Calculated properties

* tetragonal ordered CdSn0.5Ge0.5As2 (I-4, #82), interstitial Ni: r²SCAN+rVV10, against HSE06's band edges donor transition level below the conduction band minimum 0.34 eV, ionisation energy of the defect's deepest level with respect to the closer band edge 0.06 eV
* trigonal ordered Mg0.8Cd0.2Te (P3m1, #156), Al-for-Cd substitution: r²SCAN+rVV10, against HSE06's band edges donor transition level below the conduction band minimum 0.26 eV, ionisation energy of the defect's deepest level with respect to the closer band edge 0.26 eV
* wurtz-stannite Ag2CdSiS4, Ni-for-Ag substitution: r²SCAN, against HSE06's band edges donor transition level below the conduction band minimum 1.32 eV, acceptor CTL w.r.t. VBM 2.20 eV, ionisation energy of the defect's deepest level with respect to the closer band edge 0.88 eV, photon energy ħω_max at the maximum of the defect emission band 1.09 eV, classical carrier capture barrier ΔEb 1.27 eV
* tetragonal ZnAl2GeN4 (I-42m, #121), interstitial Cl: r²SCAN, against HSE06's band edges donor transition level below the conduction band minimum 0.72 eV, acceptor CTL w.r.t. VBM 3.50 eV, ionisation energy of the defect's deepest level with respect to the closer band edge 1.53 eV